{"formula": "CsLi2BaCl5", "sg": "P4/mmm", "xc": "r2SCAN+rVV10 shifted to the HSE06 gap", "long-wavelength index of refraction": 1.68, "electronic part of the relative permittivity (εel)": 2.82, "RI at 589 nm": 1.70, "birefringence in the long-wavelength limit": 0.004, "refractive-index anisotropy at 589 nm": 0.004, "Abbe number Vd": 51}
{"formula": "triclinic C18H18ClN3O4", "sg": "P1", "xc": "r2SCAN+rVV10 shifted to the HSE06 gap", "refractive index at 589 nm for light polarized at 41° to a": 1.65, "n(589 nm) at 51° from c": 1.79, "n(589 nm) at 41° from c": 1.98}
{"formula": "triclinic C6H4ClNO2", "sg": "P1", "case": "at 3 GPa", "xc": "r2SCAN+D3(BJ)", "remark": "without LO-TO splitting", "highest phonon wavenumber at q = 0 (without LO–TO splitting) [cm^-1]": 3243}
{"formula": "orthorhombic Ga7SrZn5", "sg": "Imm2", "xc": "DFT (r2SCAN)", "real part of the dielectric function at 633 nm": -31, "imaginary part of the relative permittivity at 633 nm": 27}
{"formula": "tetragonal Ba2FO3Sc", "sg": "P4/nmm", "case": "-2.4% uniaxial strain along [001], other dimensions held", "xc": "hybrid DFT (HSE06)", "wavenumber of the lowest-lying optical phonon at the Brillouin zone centre (negative if imaginary) [cm^-1]": 45.65}
{"formula": "monoclinic NbO6Sr2Y", "sg": "P21/c", "xc": "DFT (r2SCAN)", "mean on-site force constant Φii of Sr [N/m]": 107, "mean on-site force constant Φii of Y [N/m]": 258, "mean on-site force constant Φii of Nb [N/m]": 434, "mean on-site force constant Φii of O [N/m]": 167}
{"formula": "VCr2Ge", "sg": "Fm-3m", "xc": "DFT (r2SCAN)", "rigidity modulus [GPa]": 113, "Young's modulus [GPa]": 276}
{"formula": "CeNiSn2", "sg": "Cmcm", "xc": "DFT (r2SCAN)", "electric field gradient (EFG) Vzz at nickel nuclei [×10²¹ V/m²]": -0.94, "EFG asymmetry parameter η at the Ni site": 0.26, "magnitude of e²qQ/h at the Ni site [MHz]": 3.67, "max. NQR freq. (Ni) [MHz]": 1.86}
{"formula": "orthorhombic N4Np2Sr", "sg": "Cmcm", "xc": "DFT (r2SCAN)", "magnitude of the spin contribution to the neptunium magnetic moment in the presence of SOC [μ_B]": 1.67}
{"formula": "tetragonal B2Ca2CoFe", "sg": "P-4m2", "xc": "r2SCAN+rVV10", "rigidity modulus [GPa]": 35.8, "Young's modulus [GPa]": 88.1, "Poisson's ratio ν": 0.23, "crystallographic density Dx [g/cm3]": 3.44, "bulk modulus B [GPa]": 49.7, "universal anisotropy index A^U": 2.8}
{"formula": "cubic TiN(100)/tetragonal InGaAs2(001) [zincblende (100)]", "xc": "r2SCAN+rVV10", "d_min (film–substrate) [Å]": 2.08, "interface dipole potential [eV]": -1.48}
{"formula": "Mg3Ru2ZnSn3", "sg": "P-62m", "xc": "DFT (r2SCAN)", "bandgap calculated with spin–orbit coupling (SOC) [eV]": 0.00}
{"formula": "SrCa2MgBr8", "sg": "P2/m", "xc": "r2SCAN+rVV10", "effective mass of electrons in the [101] direction [m₀]": 0.61, "me* perpendicular to that axis [m₀]": 0.42}
{"formula": "MgCu2-type YNi2(110)/zircon-type CaCrO4(101)", "xc": "r2SCAN+rVV10", "d_min (film–substrate) [Å]": 1.89, "interface dipole potential [eV]": -0.18}
{"formula": "tetragonal GaNi7P2", "sg": "I4/mmm", "xc": "DFT (r2SCAN)", "bare conduction-electron plasma energy Ep [eV]": 4.00, "smallest principal Drude plasma energy ħω_p [eV]": 3.69, "position of the lowest plasmon resonance [eV]": 20.36, "Q_LSP (−ε′/ε″) at 633 nm": 0.38, "solar absorptance at zero transmittance [%]": 38, "visible light transmittance of a 10 nm film [%]": 26}
{"formula": "orthorhombic KRbS", "sg": "Pnma", "case": "V_{S} center, in the growth that favours it most", "xc": "r2SCAN+rVV10 with HSE06 band edges", "remark": "further charges may be stable", "E_form (EF at midgap) [eV]": -0.03}
{"formula": "KPuSnCl6", "sg": "P42nm", "xc": "r2SCAN+U", "occupied Sn 5s band center relative to the valence band maximum [eV]": -4.79, "Sn 5p orbital occupancy per atom": 1.2, "Cl 3p orbital occupancy per atom": 5.5, "occupied Cl 3p band center relative to the valence band maximum [eV]": -2.66}
{"formula": "β-Fe2O5P", "xc": "DFT (r2SCAN)", "energy above the convex hull [meV per atom]": 0.0, "cohesion energy [eV/atom]": 5.37, "crystallographic density Dx [g/cm3]": 4.14, "expt.": "Fe2O5P (α, Pnma): density = 4.039 g/cm³ (single crystal)"}
{"formula": "rhombohedral Al3Se6Y", "sg": "R-3m", "xc": "r2SCAN+rVV10", "remark": "the magnetic order is undecided", "net spin moment [μB per atom]": 0.04}
{"formula": "FeCoSi", "sg": "Pnma", "case": "dilute B solute on Si's site", "xc": "DFT (r2SCAN)", "volume change ΔV [Å³ per solute atom]": -5.5}
{"formula": "DL-alanine (C3H7NO2)", "xc": "r2SCAN+rVV10", "hole effective mass along [001] [m₀]": 4.3, "hole effective mass along the a axis [m₀]": 4.6, "mh* (∥ b) [m₀]": 7.8}
{"formula": "monoclinic CoO6V2", "sg": "C2/c", "xc": "r2SCAN+U", "magnitude of e²qQ/h at the V site [MHz]": 4.83, "max. NQR freq. (V) [MHz]": 1.02}
{"formula": "cubic As2Pd", "sg": "Pa-3", "xc": "r2SCAN with spin–orbit coupling", "remark": "The undoped crystal's own electrons and holes change the coefficient by 10 μV/K or more up to 10²¹ per cm³ at 300 K, up to 10²¹ at 600 K and up to 10²¹ at 900 K, and the second set's often at heavier doping and lower temperature too. Those values hang on the overlap, and on giving electrons and holes the same relaxation time. r2SCAN can close a real gap. HSE06 gives these bands no gap", "undoped thermopower S at room temperature with relaxation time inversely proportional to the DOS [uV/K]": 16, "undoped thermopower S at 600 K with relaxation time inversely proportional to the DOS [uV/K]": 14, "undoped thermopower S at 900 K with relaxation time inversely proportional to the DOS [uV/K]": 8}
{"formula": "monoclinic B3Ca4HoO10", "sg": "Cm", "xc": "DFT (r2SCAN)", "remark": "4f levels left out", "energy above the convex hull [meV per atom]": 5, "crystallographic density Dx [g/cm3]": 3.88}
{"formula": "tetragonal Hf3Pd5", "sg": "P4/mmm", "xc": "PET-OMAD-S (machine-learned potential)", "remark": "without LO-TO splitting", "highest phonon wavenumber at q = 0 (without LO–TO splitting) [cm^-1]": 184}
{"formula": "monoclinic Ba5O21Si8", "sg": "C2/c", "case": "(100) surface plane", "xc": "r2SCAN+rVV10", "H2O adsorption energy E_ads from the exchange-correlation functional used in this trial [eV]": -1.45}
{"formula": "MnRh3Ga2", "sg": "P-3m1", "xc": "DFT (r2SCAN)", "μ0M [T]": 0.67, "P(EF) [%]": 1}
{"formula": "hexagonal Al3Ni2Zr", "sg": "P6/mmm", "xc": "DFT (r2SCAN)", "ratio of absorption cross-section to particle volume for a small sphere suspended in water at wavelengths of 400 to 700 nm [μm²/μm³]": 15, "ratio of absorption cross-section to particle volume for a small sphere suspended in water at wavelengths of 700 to 1350 nm [μm²/μm³]": 6.0}
{"formula": "trigonal Br6CsPuY", "sg": "P-31c", "xc": "r2SCAN+U", "energy above the convex hull [meV per atom]": 6, "crystallographic density Dx [g/cm3]": 3.96}
{"formula": "Y3InS6", "sg": "R3", "xc": "phonons at Γ and the response to a field (r2SCAN)", "relative permittivity εr (static, AMSET input)": 16.6, "polar phonon effective energy ħω_eff [meV]": 38}
{"formula": "L12 Fe3Pt", "sg": "Pm-3m", "case": "+1.5% biaxial strain in the (111) plane", "xc": "hybrid DFT (HSE06)", "remark": "doubtful: the cells may be in different spin or electronic states, so their differences needn't come from the stated change; without LO-TO splitting", "highest phonon wavenumber at q = 0 (without LO–TO splitting) [cm^-1]": 295}
{"formula": "hexagonal CaIn3", "sg": "P63/mmc", "xc": "DFT (r2SCAN)", "magnitude of e²qQ/h at the In site [MHz]": 75.2, "max. NQR freq. (In) [MHz]": 12.5}